Computed values

When Cd2 Cs2 Pb1 Se4 [C2/m] is calculated with r²SCAN+rVV10, the hull distance is 5 meV atom⁻¹, the atomisation energy per atom is 3.02 eV per atom, the mass per unit volume is 5.76 g cm⁻³ and the E$_{form}$ (SOC) is -0.985 eV per atom.
We ran HSE on Au3 Se4 Ta1 [P-43m] and found that its calculated smallest direct gap is 1.908 eV.
We ran r²SCAN on Ca1 Ga2 Pt1 Rh1 [P4/nmm] and found that its average QTAIM atomic volume of Ca is 13.7 Å^3, its average QTAIM atomic volume of Rh is 21.2 Å^3, its average QTAIM atomic volume of Pt is 27.8 Å^3 and its average QTAIM atomic volume of Ga is 14.8 Å^3.
We ran HSE on B1 Li1 O3 Sr1 [P2$_1$/c] and found that its optical permittivity ε$_{opt}$ is 2.72, its n is 1.65, its birefringence magnitude is 0.079, its optical reflectivity at photon energies below E$_g$ is 0.060 and its high-frequency polarizability α$_∞$ is 6.10 Å³ per formula unit.
We ran DD-RSH-CAM on O vacancy in Ba2Ca(BO3)2 [C2/m] (site 8j at 0.02 0.28 0.27) and found that its E(1+/2+) - E$_{VBM}$ is 4.17 eV, its E$_{CBM}$ - E(1+/2+) is 3.64 eV, its E(0/1+) - E$_{VBM}$ is 4.84 eV, its E$_{CBM}$ - E(0/1+) is 2.98 eV, its E(1-/0) - E$_{VBM}$ is 7.00 eV and its E$_{CBM}$ - E(1-/0) is 0.82 eV.
When RbKZn2Sb2 [P-3m1] is calculated with revTPSS, the conduction-band effective mass is 0.06 mₑ.
We ran vdW-DF3-opt2 on xenotime-type ScPO$_4$ and found that its formation energy from the elements is -3.08 eV per atom.
When Pt8 Ta1 [I4/mmm] is calculated with r²SCAN, the resistivity–mean free path product along the worst axis is 8.42 ×10⁻¹⁶ Ω m².
When Ti4PdPt3Ge4 [P-43m] is calculated with HSE, the lowest optical phonon frequency at Γ (imaginary shown as negative) is 110.8 cm-1.
When Cl6 Pb1 Tl1 Tm1 [P-31c] is calculated with r²SCAN+rVV10, the m$_h$* (ab plane) is 1.1 mₑ and the m*$_h$,∥c is 2.6 mₑ.
We ran r²SCAN on Mo3Co2Cu3 [R32] (remark: doubtful: a missing or small moment may come from starting with too little spin, or none) and found that its mass per unit volume is 9.517 g cm⁻³, its average nearest-neighbor distance ⟨d$_{NN}$⟩ is 2.459 Å, its unit-cell parameter a is 6.921 Å, its lattice constant c is 7.525 Å and its mean bond length between the Co site and its 12 nearest neighbours is 2.654 Å.
When Ba2 O7 P2 [Amm2] is calculated with r²SCAN, the first-neighbor distance r(P–O) is 1.51 Å and the first-neighbor distance r(Ba–O) is 2.69 Å.